Simulation summary

Ag₂BiScSe₄ (space group P2/m, no. 10) by HSE06 + spin-orbit coupling -> thermoelectric power of the undoped crystal at 600 K with density-of-states scattering 194 μV/K, thermoelectric power of the undoped crystal at 900 K with density-of-states scattering 221 μV/K
Y₂CH₂ (space group P-3m1, no. 164) by r2SCAN + spin-orbit coupling (remark: The undoped crystal's own electrons and holes change the coefficient by 10 μV/K or more up to 10²⁰ per cm³ at 300 K, up to 10²⁰ at 600 K and up to 10²⁰ at 900 K, and the second set's often at heavier doping and lower temperature too. Those values, of which some even have their sign reversed, hang on the overlap, and on giving electrons and holes the same relaxation time. r2SCAN can close a real gap. HSE06 gives these bands no gap) -> thermoelectric power of the undoped crystal at 300 K with density-of-states scattering 38 μV/K, thermoelectric power of the undoped crystal at 600 K with density-of-states scattering 70 μV/K, thermoelectric power of the undoped crystal at 900 K with density-of-states scattering 65 μV/K
Ba2MgAsP (space group Cmc21) by HSE06 + spin-orbit coupling -> thermoelectric power of the undoped crystal at 900 K with density-of-states scattering -740 μV/K
molybdenum dioxydibromide (space group Cc, no. 9) by r2SCAN + spin-orbit coupling (remark: The undoped crystal's own electrons and holes change the coefficient by 10 μV/K or more up to 10¹⁸ per cm³ at 900 K, and the second set's often at heavier doping and lower temperature too. Those values hang on the gap, and on giving electrons and holes the same relaxation time. r2SCAN usually makes a gap too narrow. HSE06 gives these bands a gap of 1.98 eV) -> thermoelectric power of the undoped crystal at 900 K with density-of-states scattering -269 μV/K
Zr₃Pd₄As₄ (space group Pm, no. 6) by HSE06 + spin-orbit coupling -> thermoelectric power of the undoped crystal at 300 K with density-of-states scattering 0 μV/K, thermoelectric power of the undoped crystal at 600 K with density-of-states scattering 0 μV/K, thermoelectric power of the undoped crystal at 900 K with density-of-states scattering 2 μV/K
BaAu₂SnSe₃S (space group P1, no. 1) by HSE06 + spin-orbit coupling -> thermoelectric power of the undoped crystal at 900 K with density-of-states scattering 205 μV/K
In₃AsTe₃ (space group Cm, no. 8) by HSE06 + spin-orbit coupling -> thermoelectric power of the undoped crystal at 300 K with density-of-states scattering -633 μV/K, thermoelectric power of the undoped crystal at 600 K with density-of-states scattering -319 μV/K, thermoelectric power of the undoped crystal at 900 K with density-of-states scattering -215 μV/K
SbSeS5 (space group P1) by r2SCAN + spin-orbit coupling -> thermoelectric power of the undoped crystal at 900 K with density-of-states scattering -939 μV/K
BiIn₂Te₄ (space group P4/nnc, no. 126) by r2SCAN + spin-orbit coupling (remark: The undoped crystal's own electrons and holes change the coefficient by 10 μV/K or more up to 10¹⁸ per cm³ at 900 K, and the second set's often at heavier doping and lower temperature too. Those values hang on the gap, and on giving electrons and holes the same relaxation time. r2SCAN usually makes a gap too narrow. HSE06 gives these bands a gap of 1.17 eV) -> thermoelectric power of the undoped crystal at 600 K with density-of-states scattering 798 μV/K, thermoelectric power of the undoped crystal at 900 K with density-of-states scattering 515 μV/K
Sc₄Te₅S (space group C2/m, no. 12) by r2SCAN + spin-orbit coupling (remark: The undoped crystal's own electrons and holes change the coefficient by 10 μV/K or more up to 10²¹ per cm³ at 300 K, up to 10²¹ at 600 K and up to 10²¹ at 900 K, and the second set's often at heavier doping and lower temperature too. Those values, of which some even have their sign reversed, hang on the overlap, and on giving electrons and holes the same relaxation time. r2SCAN can close a real gap) -> thermoelectric power of the undoped crystal at 600 K with density-of-states scattering -21 μV/K, thermoelectric power of the undoped crystal at 900 K with density-of-states scattering -27 μV/K
Y₄MgSe₇ (space group Cm, no. 8) by HSE06 + spin-orbit coupling -> thermoelectric power of the undoped crystal at 600 K with density-of-states scattering -54 μV/K, thermoelectric power of the undoped crystal at 900 K with density-of-states scattering -146 μV/K
Cu₂InGaO₄ (space group P-3m1, no. 164) by r2SCAN + spin-orbit coupling (remark: The undoped crystal's own electrons and holes change the coefficient by 10 μV/K or more up to 10¹⁸ per cm³ at 600 K and up to 10¹⁹ at 900 K, and the second set's often at heavier doping and lower temperature too. Those values, of which some even have their sign reversed, hang on the gap, and on giving electrons and holes the same relaxation time. r2SCAN usually makes a gap too narrow. HSE06 gives these bands a gap of 1.86 eV) -> thermoelectric power of the undoped crystal at 600 K with density-of-states scattering -624 μV/K, thermoelectric power of the undoped crystal at 900 K with density-of-states scattering -411 μV/K
NaGe₃P₃ (space group Pmc2₁, no. 26) by r2SCAN + spin-orbit coupling -> thermoelectric power of the undoped crystal at 900 K with density-of-states scattering -738 μV/K
Ta4Co5As5 (space group I-4) by r2SCAN + spin-orbit coupling (remark: The undoped crystal's own electrons and holes change the coefficient by 10 μV/K or more up to 10¹⁹ per cm³ at 900 K, and the second set's often at heavier doping and lower temperature too. Those values, of which some even have their sign reversed, hang on the gap, and on giving electrons and holes the same relaxation time. r2SCAN usually makes a gap too narrow. HSE06 gives these bands a gap of 1.81 eV; The holes are so heavy that they may hop rather than move in bands, which the calculation assumes) -> thermoelectric power of the undoped crystal at 900 K with density-of-states scattering -777 μV/K
IrPTe (space group P2₁3, no. 198) by r2SCAN + spin-orbit coupling (remark: The undoped crystal's own electrons and holes change the coefficient by 10 μV/K or more up to 10¹⁸ per cm³ at 900 K, and the second set's often at heavier doping and lower temperature too. Those values hang on the gap, and on giving electrons and holes the same relaxation time. r2SCAN usually makes a gap too narrow. HSE06 gives these bands a gap of 1.45 eV) -> thermoelectric power of the undoped crystal at 600 K with density-of-states scattering -246 μV/K, thermoelectric power of the undoped crystal at 900 K with density-of-states scattering -235 μV/K
GaAlSb₂ (space group I-42d, no. 122) by HSE06 + spin-orbit coupling -> thermoelectric power of the undoped crystal at 600 K with density-of-states scattering 100 μV/K, thermoelectric power of the undoped crystal at 900 K with density-of-states scattering 159 μV/K
Ag2CuPO4 (space group P1) by r2SCAN + spin-orbit coupling (remark: The undoped crystal's own electrons and holes change the coefficient by 10 μV/K or more up to 10¹⁹ per cm³ at 600 K and up to 10²⁰ at 900 K, and the second set's often at heavier doping and lower temperature too. Those values, of which some even have their sign reversed, hang on the gap, and on giving electrons and holes the same relaxation time. r2SCAN usually makes a gap too narrow. HSE06 gives these bands a gap of 1.60 eV) -> thermoelectric power of the undoped crystal at 600 K with density-of-states scattering -592 μV/K, thermoelectric power of the undoped crystal at 900 K with density-of-states scattering -424 μV/K
Sb₂Se₂S (space group R3m, no. 160) by HSE06 + spin-orbit coupling -> thermoelectric power of the undoped crystal at 300 K with density-of-states scattering -663 μV/K, thermoelectric power of the undoped crystal at 600 K with density-of-states scattering -408 μV/K, thermoelectric power of the undoped crystal at 900 K with density-of-states scattering -293 μV/K
Ag₃SbS₄ (space group I-42m, no. 121) by r2SCAN + spin-orbit coupling (remark: The undoped crystal's own electrons and holes change the coefficient by 10 μV/K or more up to 10¹⁹ per cm³ at 600 K and up to 10¹⁹ at 900 K, and the second set's often at heavier doping and lower temperature too. Those values, of which some even have their sign reversed, hang on the gap, and on giving electrons and holes the same relaxation time. r2SCAN usually makes a gap too narrow. HSE06 gives these bands a gap of 1.16 eV) -> thermoelectric power of the undoped crystal at 300 K with density-of-states scattering -752 μV/K, thermoelectric power of the undoped crystal at 600 K with density-of-states scattering -344 μV/K, thermoelectric power of the undoped crystal at 900 K with density-of-states scattering -210 μV/K
Ru2NbAl (space group Fm-3m) by r2SCAN + spin-orbit coupling (remark: The undoped crystal's own electrons and holes change the coefficient by 10 μV/K or more up to 10²⁰ per cm³ at 300 K, up to 10²⁰ at 600 K and up to 10²⁰ at 900 K, and the second set's often at heavier doping and lower temperature too. Those values hang on the overlap, and on giving electrons and holes the same relaxation time. HSE06 gives these bands a gap of 0.19 eV) -> thermoelectric power of the undoped crystal at 300 K with density-of-states scattering -6 μV/K, thermoelectric power of the undoped crystal at 600 K with density-of-states scattering -13 μV/K, thermoelectric power of the undoped crystal at 900 K with density-of-states scattering -18 μV/K
Al₂GeTe (space group I-42d, no. 122) by r2SCAN + spin-orbit coupling -> thermoelectric power of the undoped crystal at 900 K with density-of-states scattering -80 μV/K
Ba₂ZnSb₂ (space group Ibam, no. 72) by HSE06 + spin-orbit coupling -> thermoelectric power of the undoped crystal at 300 K with density-of-states scattering 455 μV/K, thermoelectric power of the undoped crystal at 600 K with density-of-states scattering 236 μV/K, thermoelectric power of the undoped crystal at 900 K with density-of-states scattering 138 μV/K
GeP₇ (space group P2₁/c, no. 14) by HSE06 + spin-orbit coupling -> thermoelectric power of the undoped crystal at 600 K with density-of-states scattering 712 μV/K, thermoelectric power of the undoped crystal at 900 K with density-of-states scattering 511 μV/K
NaBeSb (space group P63/mmc) by HSE06 + spin-orbit coupling -> thermoelectric power of the undoped crystal at 900 K with density-of-states scattering 580 μV/K
SrCaSn₂Te₄ (space group P2/m, no. 10) by HSE06 + spin-orbit coupling -> thermoelectric power of the undoped crystal at 900 K with density-of-states scattering 91 μV/K
Ge₂Sb₂Se₅ (space group P-3m1, no. 164) by r2SCAN + spin-orbit coupling (remark: The undoped crystal's own electrons and holes change the coefficient by 10 μV/K or more up to 10²⁰ per cm³ at 300 K, up to 10²⁰ at 600 K and up to 10²⁰ at 900 K, and the second set's often at heavier doping and lower temperature too. Those values, of which some even have their sign reversed, hang on the overlap, and on giving electrons and holes the same relaxation time. r2SCAN can close a real gap. HSE06 gives these bands no gap) -> thermoelectric power of the undoped crystal at 600 K with density-of-states scattering 1 μV/K, thermoelectric power of the undoped crystal at 900 K with density-of-states scattering 13 μV/K
germanium triphosphide (space group R-3m, no. 166) by r2SCAN + spin-orbit coupling (remark: The undoped crystal's own electrons and holes change the coefficient by 10 μV/K or more up to 10²¹ per cm³ at 300 K, up to 10²¹ at 600 K and up to 10²¹ at 900 K, and the second set's often at heavier doping and lower temperature too. Those values hang on the overlap, and on giving electrons and holes the same relaxation time. r2SCAN can close a real gap. HSE06 gives these bands no gap) -> thermoelectric power of the undoped crystal at 300 K with density-of-states scattering 6 μV/K, thermoelectric power of the undoped crystal at 600 K with density-of-states scattering 11 μV/K, thermoelectric power of the undoped crystal at 900 K with density-of-states scattering 14 μV/K
ScInS₂ (space group R-3m, no. 166) by HSE06 + spin-orbit coupling -> thermoelectric power of the undoped crystal at 600 K with density-of-states scattering 657 μV/K, thermoelectric power of the undoped crystal at 900 K with density-of-states scattering 450 μV/K
Yb₄Mg₃H₁₄ (space group P-62m, no. 189) by r2SCAN + spin-orbit coupling (remark: The undoped crystal's own electrons and holes change the coefficient by 10 μV/K or more up to 10¹⁹ per cm³ at 300 K, up to 10²¹ at 600 K and up to 10²¹ at 900 K, and the second set's often at heavier doping and lower temperature too. Those values, of which some even have their sign reversed, hang on the gap, and on giving electrons and holes the same relaxation time. r2SCAN usually makes a gap too narrow. HSE06 gives these bands a gap of 1.83 eV; The holes are so heavy that they may hop rather than move in bands, which the calculation assumes) -> thermoelectric power of the undoped crystal at 300 K with density-of-states scattering -651 μV/K, thermoelectric power of the undoped crystal at 600 K with density-of-states scattering -295 μV/K, thermoelectric power of the undoped crystal at 900 K with density-of-states scattering -180 μV/K
HgZnSe₂ (space group I-42d, no. 122) by HSE06 + spin-orbit coupling -> thermoelectric power of the undoped crystal at 600 K with density-of-states scattering -761 μV/K, thermoelectric power of the undoped crystal at 900 K with density-of-states scattering -499 μV/K